First-principles data

With r²SCAN+rVV10, we obtain for C6H22Cl4N2Sn in P-1, triclinic a modulus of rigidity of 7.0 GPa, a Young's modulus of elasticity of 18.0 GPa, a Poisson coefficient of 0.29, a crystallographic density D_x of 1.77 g/cc, an incompressibility K of 14.0 GPa and a universal anisotropy index A^U of 0.74.
Calculations on SrNi4GeP2 in P4/mmm, tetragonal with r2SCAN yield a modulus of rigidity of 30.6 GPa, a Young's modulus of elasticity of 83.6 GPa, a Poisson coefficient of 0.37, a crystallographic density D_x of 6.10 g/cc, an incompressibility K of 103 GPa and a universal anisotropy index A^U of 1.3.
Calculations on Sr3Ni4Cu4 in I-43m, cubic with r2SCAN yield a modulus of rigidity of 34.8 GPa, a Young's modulus of elasticity of 90.4 GPa, a Poisson coefficient of 0.30, a crystallographic density D_x of 6.19 g/cc, an incompressibility K of 75.2 GPa and a universal anisotropy index A^U of 0.04.
With r2SCAN, we obtain for TaFeAs in F-43m, cubic a modulus of rigidity of 110 GPa, a Young's modulus of elasticity of 281 GPa, a Poisson coefficient of 0.28, a crystallographic density D_x of 11.4 g/cc, an incompressibility K of 213 GPa and a universal anisotropy index A^U of 0.01.
With r2SCAN, we obtain for Bi25O38 in P1, triclinic a modulus of rigidity of 28 GPa and a Young's modulus of elasticity of 69 GPa.
With r2SCAN, we obtain for Ti2WPd in P4/mmm a modulus of rigidity of 63 GPa and a Young's modulus of elasticity of 168 GPa.
Calculations on quadruple perovskite BiCu3Mn4O12 with r²SCAN+U yield a modulus of rigidity of 103 GPa, a Young's modulus of elasticity of 266 GPa, a Poisson coefficient of 0.29, a crystallographic density D_x of 6.93 g/cc, an incompressibility K of 214 GPa and a universal anisotropy index A^U of 0.01.
Calculations on Ba4Cu3TiO9 in Pm-3n, cubic with r2SCAN yield a modulus of rigidity of 63.0 GPa, a Young's modulus of elasticity of 163 GPa, a Poisson coefficient of 0.29, a crystallographic density D_x of 6.33 g/cc, an incompressibility K of 131 GPa and a universal anisotropy index A^U of 0.01.
Calculations on Ti2PdC in P6_3/mmc, hexagonal with r2SCAN yield a modulus of rigidity of 62.1 GPa, a Young's modulus of elasticity of 167 GPa, a Poisson coefficient of 0.35, a crystallographic density D_x of 6.80 g/cc, an incompressibility K of 182 GPa and a universal anisotropy index A^U of 0.78.
With r2SCAN, we obtain for Ca3AgGa3 in C2/m, monoclinic a modulus of rigidity of 21.5 GPa, a Young's modulus of elasticity of 55.9 GPa, a Poisson coefficient of 0.30, a crystallographic density D_x of 4.24 g/cc, an incompressibility K of 47.0 GPa and a universal anisotropy index A^U of 0.65.
Calculations on Li2CoMn3O8 in R-3m, rhombohedral with r²SCAN+U yield a modulus of rigidity of 68.9 GPa, a Young's modulus of elasticity of 175 GPa, a Poisson coefficient of 0.27, a crystallographic density D_x of 4.36 g/cc, an incompressibility K of 122 GPa and a universal anisotropy index A^U of 0.74.
With r2SCAN, we obtain for Cu2HgGeTeS3 in Cm, monoclinic a modulus of rigidity of 26 GPa and a Young's modulus of elasticity of 69 GPa.
Calculations on UCoSn in P-62m, hexagonal with r2SCAN yield a modulus of rigidity of 57.1 GPa, a Young's modulus of elasticity of 146 GPa, a Poisson coefficient of 0.28, a crystallographic density D_x of 11.7 g/cc, an incompressibility K of 108 GPa and a universal anisotropy index A^U of 0.15.
With r2SCAN, we obtain for BaRuIrB2 in C2/c a modulus of rigidity of 61 GPa and a Young's modulus of elasticity of 162 GPa.
Calculations on PdAgAuIn in I-4m2, tetragonal with r2SCAN yield a modulus of rigidity of 23.9 GPa, a Young's modulus of elasticity of 67.4 GPa, a Poisson coefficient of 0.41, a crystallographic density D_x of 12.6 g/cc, an incompressibility K of 129 GPa and a universal anisotropy index A^U of 4.0.
With r2SCAN, we obtain for LaPt3Sn in P4mm, tetragonal a modulus of rigidity of 46.6 GPa, a Young's modulus of elasticity of 123 GPa, a Poisson coefficient of 0.32, a crystallographic density D_x of 13.1 g/cc, an incompressibility K of 117 GPa and a universal anisotropy index A^U of 0.03.
With r²SCAN+U, we obtain for Ba2YFeO5 in Cmc2_1, orthorhombic a modulus of rigidity of 32.3 GPa, a Young's modulus of elasticity of 84.8 GPa, a Poisson coefficient of 0.31, a crystallographic density D_x of 5.55 g/cc, an incompressibility K of 71.8 GPa and a universal anisotropy index A^U of 2.5.
Calculations on Mg2ZnMoO6 in R3, rhombohedral with r2SCAN yield a modulus of rigidity of 56.6 GPa, a Young's modulus of elasticity of 140 GPa, a Poisson coefficient of 0.23, a crystallographic density D_x of 4.66 g/cc, an incompressibility K of 78.9 GPa and a universal anisotropy index A^U of 1.4.
Calculations on Ba2Mg5Ag4 in Fmmm, orthorhombic with r2SCAN yield a modulus of rigidity of 10.9 GPa, a Young's modulus of elasticity of 29.8 GPa, a Poisson coefficient of 0.36, a crystallographic density D_x of 4.69 g/cc, an incompressibility K of 33.8 GPa and a universal anisotropy index A^U of 4.3.
With r²SCAN+rVV10, we obtain for Ca3YSb2 in Immm, orthorhombic a modulus of rigidity of 30.4 GPa, a Young's modulus of elasticity of 74.0 GPa, a Poisson coefficient of 0.22, a crystallographic density D_x of 4.08 g/cc, an incompressibility K of 42.6 GPa and a universal anisotropy index A^U of 0.21.
With r2SCAN, we obtain for V12PtSi3 in Pmmm, orthorhombic a modulus of rigidity of 106 GPa, a Young's modulus of elasticity of 274 GPa, a Poisson coefficient of 0.29, a crystallographic density D_x of 7.10 g/cc, an incompressibility K of 215 GPa and a universal anisotropy index A^U of 0.04.
Calculations on La3MnBi5 in P6_3/mcm, hexagonal with r²SCAN+rVV10 yield a modulus of rigidity of 19.8 GPa, a Young's modulus of elasticity of 53.1 GPa, a Poisson coefficient of 0.34, a crystallographic density D_x of 9.41 g/cc, an incompressibility K of 56.0 GPa and a universal anisotropy index A^U of 0.28.
With r2SCAN, we obtain for copper(I) hexafluorophosphate in Fm-3m, cubic a modulus of rigidity of 4.2 GPa, a Young's modulus of elasticity of 12.1 GPa, a Poisson coefficient of 0.45, a crystallographic density D_x of 3.08 g/cc, an incompressibility K of 43.1 GPa and a universal anisotropy index A^U of 1.1.
With r2SCAN, we obtain for Mg2Ag2Ga3 in C2/m, monoclinic a modulus of rigidity of 20.2 GPa, a Young's modulus of elasticity of 55.3 GPa, a Poisson coefficient of 0.37, a crystallographic density D_x of 6.10 g/cc, an incompressibility K of 70.0 GPa and a universal anisotropy index A^U of 2.3.